Simulation summary

spin-polarised G0W0@HSE06 run on Cu(AsF6)F (Imma) finished: height of the lowest empty d state above the conduction band bottom from one-shot GW on top of HSE06 = 0.00 eV